Simulation summary

Formula; Space group; Functional; Result; measured
orthorhombic Na2SiO3; Cmc21, #36; r²SCANh; "computed minimum direct band gap 5.84 eV; crystallographic density D_x 2.67 g/cm³"; density = 2.614 g/cm³
hexagonal TiPtGa; P63/mmc, #194; PBE; magnetization M 0.0 Bohr magnetons per atom; -